We ran r2SCAN on CrSnO4 [P21/c] and found that its abs(m_spin) on Cr (SOC) is 1.78 Bohr magnetons and its total spin moment (SOC included) is 2.00 μB per formula unit.
When NaPdUS3 [Cmcm] is calculated with r2SCAN, the abs(m_spin) on U (SOC) is 1.26 Bohr magnetons.
When NpGa₄ [Imma] is calculated with r2SCAN, the abs(m_spin) on Np (SOC) is 3.47 Bohr magnetons.
We ran r2SCAN+U on Sc4Np4O11 [Pm] and found that its abs(m_spin) on Np (SOC) is 3.25 Bohr magnetons.
We ran r2SCAN+rVV10 on OsBrCl₆ [C2/c] and found that its abs(m_spin) on Os (SOC) is 1.39 Bohr magnetons.
When Tl₂NpGeS₄ [P2/m] is calculated with r2SCAN+rVV10, the abs(m_spin) on Np (SOC) is 2.79 Bohr magnetons.
When Ba₃AmTa₂O₉ [P3̄m1] is calculated with r2SCAN, the abs(m_spin) on Am (SOC) is 5.50 Bohr magnetons and the total spin moment (SOC included) is 6.81 μB per formula unit.
When PtRu₂O₆ [P3̄m1] is calculated with r2SCAN, the abs(m_spin) on Ru (SOC) is 0.48 Bohr magnetons.
We ran r2SCAN+U+rVV10 on TlMgFe2Cl8 [P-1] and found that its abs(m_spin) on Fe (SOC) is 3.70 Bohr magnetons and its total spin moment (SOC included) is 9.00 μB per formula unit.
We ran r2SCAN+U+rVV10 on K2Tl2MnCl6 [C2/m] and found that its abs(m_spin) on Mn (SOC) is 4.51 Bohr magnetons.
We ran r2SCAN on ScHfCo10 [Pmmm] and found that its abs(m_spin) on Sc (SOC) is 0.38 Bohr magnetons, its abs(m_spin) on Hf (SOC) is 0.35 Bohr magnetons and its total spin moment (SOC included) is 15.31 μB per formula unit.
We ran r2SCAN on KGdTa₂O₇ [P4/mmm] and found that its abs(m_spin) on Gd (SOC) is 6.91 Bohr magnetons.
We ran r2SCAN+rVV10 on Ba₂InCmTe₅ [Cmc2₁] and found that its size of the spin moment μS per curium atom with spin-orbit interaction included is 6.65 Bohr magnetons.
We ran r2SCAN on MnPd₁₄Sn [P4/mmm] and found that its abs(m_spin) on Mn (SOC) is 4.24 Bohr magnetons and its total spin moment (SOC included) is 6.18 μB per formula unit.
When Rb₃InPu₃S₈ [R3̄m] is calculated with r2SCAN+rVV10, the abs(m_spin) on Pu (SOC) is 4.32 Bohr magnetons and the total spin moment (SOC included) is 13.56 μB per formula unit.
When BaBi₃Fe₃TiO₁₂ [R3] is calculated with r2SCAN+U, the abs(m_spin) on Fe (SOC) is 3.92 Bohr magnetons.